DFT results

Compound & Symmetry & Case & Theory & r2SCAN+U Boltzmann-transport lattice thermal conductivity κ$_{l}$ along the highest-κ direction at 300 K [W/m-K] & Orientation-averaged κ$_{ph}$ at 300 K with all elements monoisotopic (Boltzmann transport, r2SCAN with a Hubbard U correction) [W/m-K] & r2SCAN+U BTE 4ph share of heat-carrying phonon scattering at T = 300 K [%] & MFP above which phonons contribute half of κ$_{L}$ at 300 K from the Boltzmann transport equation with r²SCAN+U [nm] & BTE-calculated LTC along the a axis at 300 K using r2SCAN+U [W/m-K] & Lattice thermal conductivity along the b axis at 300 K (BTE, r2SCAN+U) [W/m-K] \\
\hline
CuCsO & I4/mmm, tetragonal & temperature: 300 & r2SCAN+U & 1.32 & 1.21 & 14.0 & 13.9 & 1.15 & 1.15 \\